Formula  Symmetry  System  Functional  Surface formation energy [J/m²]
rhombohedral TlFe(CO$_3$)(SeO$_3$)  R3  (10$\bar{1}$4) slab  r²SCAN+U+rVV10  0.49